| Crystal | Symmetry | Functional | Remark | Total magnetic moment [μB per formula unit] |
|---|---|---|---|---|
| CaNb2S6 | P21/c | DFT (r2SCAN) | - | 0.00 |
| Li5TiN3 | Imm2 | DFT (r2SCAN) | - | 0.00 |
| ZrBeGe | P63/mmc | DFT (r2SCAN) | - | 0.00 |
| VOF | Pca21 | DFT-PBE | - | 2.00 |
| MnMoTeO6 | P21212 | r2SCAN+U+rVV10 | - | 0.00 |
| HfRe | Fd-3m | DFT-PBEsol | - | 0.00 |
| BN | Fmm2 | vdW-DF-cx | - | 0.00 |
| Tl4SnS3 | Cc | r2SCAN+rVV10 | - | 0.00 |
| Ca7In2Ga | C2/c | DFT (r2SCAN) | - | 0.91 |
| LaNpIr3In | P-3m1 | DFT (r2SCAN) | - | 0.00 |
| LiInSe2 | Pna21 | DFT (r2SCAN) | - | 0.00 |
| ZnBe2Te3 | Cc | hybrid DFT (HSE06) | - | 0.00 |
| BiCoGaO6 | P312 | r2SCAN+U+rVV10 | - | 0.00 |
| Sc6B6N2HF | R3m | DFT (r2SCAN) | - | 0.00 |
| GeS | R3m | r2SCAN+rVV10 | - | 0.00 |
| AcAlS3 | Pnma | DFT (r2SCAN) | - | 0.00 |
| half-Heusler TmPtSb | - | HSE12s | other calculations of this phase find no net moment | 1.99 |
| Mg21O20 | Pmmm | DFT (r2SCAN) | - | 0.00 |
| Sc2Ir | I4/mmm | DFT-PBE | - | 0.00 |
| VNb2WSe8 | Pmm2 | HSE06+D3(BJ) | doubtful; another spin order may be lower | 2.65 |
| Ag2CdS2 | I-42d | r2SCAN+rVV10 | - | 0.00 |
| RbV(SO4)2 | R-3 | r2SCAN+U | - | 2.00 |
| ilmenite MnNiO3 | - | PBE+U | - | 1.0 |
| AgBiVO4 | P4322 | DFT (r2SCAN) | another spin order may be lower | 0.99 |